When V2SiC [P63/mmc] is calculated with DFT-r2SCAN, the energy of formation is -0.59 eV per atom.
When CsRbNpCl6 [P-31c] is calculated with r²SCAN+rVV10, the energy of formation is -2.30 eV per atom.
We ran DFT-r2SCAN on Ru2Sb2O7 [Fd-3m] and found that its energy of formation is -1.17 eV per atom.
We ran DFT-r2SCAN on Mg2Ir2Si [C2/c] and found that its energy of formation is -0.63 eV per atom.
When KBrCl2 [P63/mmc] is calculated with DFT (LDA), the energy of formation is -1.25 eV per atom.
When ZrHgS2 [C2/c] is calculated with DFT-PBEsol, the energy of formation is -1.13 eV per atom.
When RbLiInBr3 [P21/m] is calculated with r²SCAN+rVV10, the energy of formation is -1.44 eV per atom.
We ran DFT-r2SCAN on HfPN3 [C2/c] and found that its energy of formation is -1.23 eV per atom.
We ran r²SCAN+rVV10 on Cs2InCmI6 [Fm-3m] and found that its energy of formation is -1.41 eV per atom.
We ran r²SCAN+rVV10 on Mg2ZnO3 [Cmmm] and found that its energy of formation is -2.55 eV per atom.
When LiTl2MoF6 [Fm-3m] is calculated with r²SCAN+U, the energy of formation is -2.57 eV per atom.
When SrBi3 [C2/m] is calculated with r²SCAN+rVV10, the energy of formation is -0.51 eV per atom.
We ran DFT-r2SCAN on HfTi2N2 [R-3m] and found that its energy of formation is -1.62 eV per atom.
When C6H20FeN14O8 [P-1] is calculated with r²SCAN+rVV10, the energy of formation is -0.43 eV per atom.
We ran DFT-r2SCAN on Ti3TaC4 [Pm-3m] and found that its energy of formation is -0.96 eV per atom.
We ran DFT-r2SCAN on Ca5AuPb4 [P4/mmm] and found that its energy of formation is -0.70 eV per atom.